{"formula": "MnAg3S4", "sg": "I-42m", "xc": "r²SCAN", "hull distance [meV/atom]": 103, "atomization energy per atom [eV per atom]": 3.22, "density of states at the Fermi level [per eV per atom]": 0.32, "bare Sommerfeld coefficient [mJ/(mol K²)]": 6.00, "crystal density [g/cm^3]": 4.86}